First-principles data

compound; symmetry; theory; result
AgO6Te2; P-31m, no. 162; r²SCAN; "convex hull distance ΔE_hull 90 meV/atom; energy of cohesion 3.49 eV per atom; electronic DOS g(EF) 0.16 per eV per atom; band-structure Sommerfeld coefficient γ_band 3.42 mJ/(mol K²); ρ_calc 5.94 g/cc; energy of formation including the spin-orbit interaction -0.754 eV per atom"
manganese silicide (Mn6Si5); Ibam, no. 72; r²SCAN; "convex hull distance ΔE_hull 8 meV/atom; energy of cohesion 4.22 eV per atom; electronic DOS g(EF) 0.31 per eV per atom; band-structure Sommerfeld coefficient γ_band 8.0 mJ/(mol K²); ρ_calc 5.76 g/cc"
zirconium niobium ruthenium boride (Zr3Nb3Ru10B4); Amm2, no. 38; r²SCAN; "convex hull distance ΔE_hull 0.0 meV/atom; energy of cohesion 6.85 eV per atom; electronic DOS g(EF) 0.23 per eV per atom; band-structure Sommerfeld coefficient γ_band 10.6 mJ/(mol K²); ρ_calc 9.75 g/cc"
rubidium cadmium fluoride (Rb3Cd4F12); Im-3m, no. 229; r²SCAN; "convex hull distance ΔE_hull 10 meV/atom; energy of cohesion 3.43 eV per atom; electronic DOS g(EF) 0.31 per eV per atom; band-structure Sommerfeld coefficient γ_band 14.1 mJ/(mol K²); ρ_calc 4.67 g/cc"